We ran HSE06 hybrid DFT on BaSrZnN2 in P4/mmm (carriers: both) and found that its HSE06 electron effective mass along the lightest direction is 0.36 m0, its HSE06 electron effective mass along the heaviest direction is 1.16 m0, its n-type DOS effective mass m_d* at the HSE06 level is 0.91 m0, its assured HSE06 electron DOS effective mass is 0.91 m0, its electron Fermi-surface complexity factor calculated with the HSE06 hybrid functional is 1.6 and its assured Fermi surface complexity factor for electrons from HSE06 is 1.6.
We ran a calculation of masses (PBEsol's bands fitted to HSE06's, without spin-orbit coupling) on BaSrSnO4 in I4mm (carriers: electrons) and found that its HSE06 electron effective mass along the lightest direction is 0.36 m0, its HSE06 electron effective mass along the heaviest direction is 0.40 m0, its n-type DOS effective mass m_d* at the HSE06 level is 0.36 m0, its assured HSE06 electron DOS effective mass is 0.36 m0, its electron Fermi-surface complexity factor calculated with the HSE06 hybrid functional is 1.0 and its assured Fermi surface complexity factor for electrons from HSE06 is 1.0.